First-principles data

| Formula | Space group | Functional | Result |
|---|---|---|---|
| TiFe5Si2 | P4/mmm, #123 | r²SCAN | unit cell volume (8 atoms) 87.44 Å³; volume per atom 10.93 Å³ |
| ZnWS4 | C2/c, #15 | r2SCAN+rVV10 | unit cell volume (24 atoms) 520.1 Å³ |
| ordered Ba0.5Sr0.25Ca0.25Te | P2/m, #10 | r²SCAN | unit cell volume 315.7 Å³; number of atoms in the cell 8 |
| Cs2AgHgF6 | I4/mmm, #139 | r²SCAN | unit cell volume 378.6 Å³; number of formula units Z 2; volume per atom 18.93 Å³ |
| V2O3(SeO4)2 | C2/c, #15 | r²SCAN | unit cell volume (Z = 4) 781.8 Å³ |
| Pt3Te8 | R-3, #148 | r²SCAN | unit cell volume (hexagonal axes, Z = 3) 865.3 Å³; volume per atom 26.22 Å³ |
| beta-AlPt | - | DFT-LDA | unit cell volume 28.20 Å³; number of formula units Z 1 |
| Ru2Pd3Si10 | I4/mmm, #139 | DFT-LDA | unit cell volume (Z = 2) 455.8 Å³ |
| In2AlP3 | I-4m2, #119 | r²SCAN | unit cell volume 286.3 Å³; number of atoms in the cell 12 |
| BaCoSiO4 (barium cobalt orthosilicate) | P6_3, #173 | HSE06+D3 | unit cell volume (Z = 6) 609.8 Å³; volume per atom 14.52 Å³ |
| Li2CoGe | F-43m, #216 | r²SCAN | unit cell volume 205.4 Å³; number of atoms in the cell 16 |
| CaInGe | P6_3/mmc, #194 | r²SCAN | unit cell volume (Z = 4) 303.7 Å³ |